First-principles data

ScPdNiIn [F-43m] / HSE06 / volume of the unit cell 262.9 Å³ / number of atoms in the cell 16
AsCsMn [#129] / r²SCAN / cell volume 176.6 Å³ / number of atoms in the cell 6